Calculated properties

According to HSE, TlInS2 (C2/c) has a conventional cell volume of 1883 Å³ and a number of atoms in the cell of 64.
According to GGA-PBE, GaSc3B2N6 (Cm) has a unit cell volume of 259.5 Å³ and a number of formula units Z of 2.
At the GGA-PBEsol level, AuSbS2 (R3m) shows a unit-cell volume (hexagonal axes) of 288.3 Å³ and a number of formula units Z of 3.
According to r²SCAN, La6Ag5Sn (Immm) has a cell volume V of 681.4 Å³ and a number of formula units Z of 2.